DFT results

crystal & space group & theory & result \\
\hline
NiAuS2 & R-3m & r2SCAN & hull distance 0.0 meV/atom; cohesive energy of the solid 3.83 eV atom⁻¹; electronic density of states at the Fermi level N(E$_F$) 0.38 per eV per atom; band value of the electronic specific heat coefficient 3.64 mJ/(mol K²); calculated density 7.54 g/cc; DFT+SOC formation energy -0.331 eV atom⁻¹ \\
C$_8$H$_4$CuN$_4$NiS$_4$ & No. 131 & r2SCAN+rVV10 & hull distance 255 meV/atom; cohesive energy of the solid 5.01 eV atom⁻¹; electronic density of states at the Fermi level N(E$_F$) 0.10 per eV per atom; band value of the electronic specific heat coefficient 5.1 mJ/(mol K²); calculated density 1.81 g/cc \\
Sc$_3$PtIn$_3$Sn$_2$ & No. 189 & r2SCAN & hull distance 83 meV/atom; cohesive energy of the solid 4.12 eV atom⁻¹; electronic density of states at the Fermi level N(E$_F$) 0.69 per eV per atom; band value of the electronic specific heat coefficient 14.58 mJ/(mol K²); calculated density 7.58 g/cc; DFT+SOC formation energy -0.616 eV atom⁻¹ \\
La$_5$Sn$_3$O & No. 193 & r2SCAN & hull distance 42 meV/atom; cohesive energy of the solid 4.98 eV atom⁻¹; electronic density of states at the Fermi level N(E$_F$) 0.47 per eV per atom; band value of the electronic specific heat coefficient 9.99 mJ/(mol K²); calculated density 6.72 g/cc; DFT+SOC formation energy -1.394 eV atom⁻¹ \\